First-principles data

DFT-r2SCAN predicts that MnTaO4 (space group P-1) has a net moment per formula unit of 0.00 μB.
DFT-r2SCAN predicts that TaS2 (space group P63/mmc, No. 194) (remark: the magnetic order is undecided) has a net moment per formula unit of 0.7 μB.